We ran r2SCAN on Ba2SrGa2 (No. 164) and found that its Ba 5d projected DOS at the Fermi level (states/eV per Ba atom) is 0.31, its Sr 4d projected DOS at the Fermi level (states/eV per Sr atom) is 0.11, its Ga 4s projected DOS at the Fermi level (states/eV per Ga atom) is 0.025 and its Ga 4p projected DOS at the Fermi level (states/eV per Ga atom) is 0.22.

We ran r2SCAN on Ti2VAl3 (No. 65) and found that its Ti 3d projected DOS at the Fermi level (states/eV per Ti atom) is 0.66, its V 3d projected DOS at the Fermi level (states/eV per V atom) is 0.79 and its Al 3p projected DOS at the Fermi level (states/eV per Al atom) is 0.16.

We ran r2SCAN on Ca2Ni16Zn (No. 160) and found that its Ca 3d projected DOS at the Fermi level (states/eV per Ca atom) is 0.13, its Ni 3d projected DOS at the Fermi level (states/eV per Ni atom) is 1.01 and its Zn 3d projected DOS at the Fermi level (states/eV per Zn atom) is 0.011.

When Sr3YSn12 (P4/mmm) is calculated with r2SCAN, the Sr 4d projected DOS at the Fermi level (states/eV per Sr atom) is 0.26, the Y 4d projected DOS at the Fermi level (states/eV per Y atom) is 0.50, the Sn 5s projected DOS at the Fermi level (states/eV per Sn atom) is 0.049 and the Sn 5p projected DOS at the Fermi level (states/eV per Sn atom) is 0.36.

We ran r2SCAN on La5Sn2Sb (I4/mcm) and found that its La 5d projected DOS at the Fermi level (states/eV per La atom) is 0.86, its La 4f projected DOS at the Fermi level (states/eV per La atom) is 0.069, its Sn 5s projected DOS at the Fermi level (states/eV per Sn atom) is 0.010, its Sn 5p projected DOS at the Fermi level (states/eV per Sn atom) is 0.17, its Sb 5s projected DOS at the Fermi level (states/eV per Sb atom) is 0.009 and its Sb 5p projected DOS at the Fermi level (states/eV per Sb atom) is 0.066.

When Co2TiSe3 (P21/m) is calculated with r2SCAN+rVV10, the Co 3d projected DOS at the Fermi level (states/eV per Co atom) is 0.58, the Ti 3d projected DOS at the Fermi level (states/eV per Ti atom) is 0.27 and the Se 4p projected DOS at the Fermi level (states/eV per Se atom) is 0.11.

We ran r2SCAN on K14Cd9Tl21 (No. 189) and found that its Cd 4d projected DOS at the Fermi level (states/eV per Cd atom) is 0.006, its Tl 6s projected DOS at the Fermi level (states/eV per Tl atom) is 0.011 and its Tl 6p projected DOS at the Fermi level (states/eV per Tl atom) is 0.26.

We ran r2SCAN+rVV10 on La3Bi2S (P-3m1) and found that its La 5d projected DOS at the Fermi level (states/eV per La atom) is 0.52, its La 4f projected DOS at the Fermi level (states/eV per La atom) is 0.10, its Bi 6s projected DOS at the Fermi level (states/eV per Bi atom) is 0.003, its Bi 6p projected DOS at the Fermi level (states/eV per Bi atom) is 0.11 and its S 3p projected DOS at the Fermi level (states/eV per S atom) is 0.041.